Simulation summary

## CaNi(CO$_3$)$_2$ in R$\bar{3}$
r²SCAN+U results
√⟨u²⟩ per Cartesian component for Ca at 298 K: 0.087 Å
√⟨u²⟩ per Cartesian component for Ni at 298 K: 0.076 Å
√⟨u²⟩ per Cartesian component for C at 298 K: 0.079 Å
√⟨u²⟩ per Cartesian component for O at 298 K: 0.096 Å

## MgTi$_2$O$_4$ in Imma
r²SCAN+U results
√⟨u²⟩ per Cartesian component for Mg at 298 K: 0.075 Å
√⟨u²⟩ per Cartesian component for Ti at 298 K: 0.071 Å
√⟨u²⟩ per Cartesian component for O at 298 K: 0.077 Å

## CaMgZnF6 in P-31c
r2SCAN meta-GGA results
√⟨u²⟩ per Cartesian component for Ca at 298 K: 0.088 Å
√⟨u²⟩ per Cartesian component for Mg at 298 K: 0.089 Å
√⟨u²⟩ per Cartesian component for Zn at 298 K: 0.090 Å
√⟨u²⟩ per Cartesian component for F at 298 K: 0.109 Å

## Ag2HgSI2 in Cmc21
r²SCAN+rVV10 results
√⟨u²⟩ per Cartesian component for Ag at 298 K: 0.247 Å
√⟨u²⟩ per Cartesian component for Hg at 298 K: 0.187 Å
√⟨u²⟩ per Cartesian component for S at 298 K: 0.177 Å
√⟨u²⟩ per Cartesian component for I at 298 K: 0.191 Å

## Ca$_4$AsNTe in Cmcm
r²SCAN+rVV10 results
√⟨u²⟩ per Cartesian component for Ca at 298 K: 0.111 Å
√⟨u²⟩ per Cartesian component for As at 298 K: 0.099 Å
√⟨u²⟩ per Cartesian component for N at 298 K: 0.085 Å
√⟨u²⟩ per Cartesian component for Te at 298 K: 0.090 Å

## Ba$_2$CaBi$_2$ in Cmc2$_1$
r²SCAN+rVV10 results
√⟨u²⟩ per Cartesian component for Ba at 298 K: 0.139 Å
√⟨u²⟩ per Cartesian component for Ca at 298 K: 0.126 Å
√⟨u²⟩ per Cartesian component for Bi at 298 K: 0.129 Å

## MgNi$_2$F$_6$ in P$\bar{3}$1m
r²SCAN+U results
√⟨u²⟩ per Cartesian component for Mg at 298 K: 0.076 Å
√⟨u²⟩ per Cartesian component for Ni at 298 K: 0.074 Å
√⟨u²⟩ per Cartesian component for F at 298 K: 0.090 Å

## Ca$_3$Sb$_2$ in P$\bar{3}$m1
r²SCAN+rVV10 results
√⟨u²⟩ per Cartesian component for Ca at 298 K: 0.138 Å
√⟨u²⟩ per Cartesian component for Sb at 298 K: 0.125 Å